Computed values

According to r2SCAN, V2Mn4Al3C3 (C2/c) has an energy above hull of 80 meV/atom, a cohesive energy of 4.95 eV/atom, a states at Fermi level of 0.49 per eV per atom, an unenhanced Sommerfeld coefficient of 13.9 mJ/(mol K²) and a density of 5.24 g/cm³.

According to PBEsol+DMFT, Rh6NiPt (Cmmm) has an electronic heat capacity coefficient γ of 43.648 mJ/(mol K²).

According to r2SCAN, Mg2TiSiN4 (Pmn21) has an isochoric heat capacity (50 K) of 7.2 J/(mol K), an isochoric heat capacity (100 K) of 33.6 J/(mol K), an isochoric heat capacity (200 K) of 91.2 J/(mol K), an isochoric heat capacity (298 K) of 130.4 J/(mol K), an isochoric heat capacity (600 K) of 176.8 J/(mol K) and an isochoric heat capacity (1000 K) of 190.4 J/(mol K).

At the r²SCAN+rVV10 level, AgTe3 (Im-3m) shows an energy above hull of 11 meV/atom, a cohesive energy of 2.69 eV/atom, a states at Fermi level of 0.61 per eV per atom, an unenhanced Sommerfeld coefficient of 5.76 mJ/(mol K²), a density of 7.27 g/cm³ and a formation energy with spin-orbit coupling of -0.017 eV/atom.

At the r2SCAN level, Mg8CuAu2 (Immm) shows an energy above hull of 64 meV/atom, a cohesive energy of 2.50 eV/atom, a states at Fermi level of 0.32 per eV per atom, an unenhanced Sommerfeld coefficient of 8.1 mJ/(mol K²), a density of 5.15 g/cm³ and a formation energy with spin-orbit coupling of -0.291 eV/atom.

According to PET-OMAD-S (machine-learned potential), InAl2P3 (I-4m2) has a lowest optical phonon at the zone centre (negative if imaginary) of 77.74 cm⁻¹, a mean linear thermal expansion coefficient at 300 K of 3.314 10⁻⁶/K, a mean Grüneisen parameter at 300 K of 0.469, a heat capacity at constant pressure at 300 K of 128.70 J/(mol K) and an entropy at 298.15 K of 152.04 J/(mol K).

According to r²SCAN+DMFT at 600 K with a fixed double counting, Ni2GaGe3 (P-4m2) (double counting: fixed, bands: r2scan, kelvin: 600) has a magnetic ions' share of the states at the poorer edge of the gap by DMFT, taken as 0 if there is no gap or a wide band sets it of 0.00 % and an electronic heat capacity coefficient by DMFT of 5.562 mJ/(mol K²).

According to PBEsol+DMFT, TiNbAl (P63/mmc) has an electronic heat capacity coefficient γ of 3.096 mJ/(mol K²).